Q: What does RPBE give for the (1 1 0) face of tetragonal HfTaNb (P4/nmm) (slab: large)?
A: The E_ads(O) from RPBE is -2.76 eV.

Task: estimate the RPBE result for the (1 1 0) face of chalcopyrite silver gallium ditelluride.
Answer: E_ads(O) from RPBE 1.36 eV, RPBE adsorption energy of CO -0.02 eV and RPBE ΔΔE_ads (O − CO) 1.38 eV

Task: estimate the RPBE result for the (1 0 0) face of tetragonal ZrZn11 (I41/amd) (remark: relaxed again to a volume 8% larger than its try's).
Answer: E_ads(O) from RPBE -0.33 eV, RPBE adsorption energy of CO -0.78 eV and RPBE ΔΔE_ads (O − CO) 0.45 eV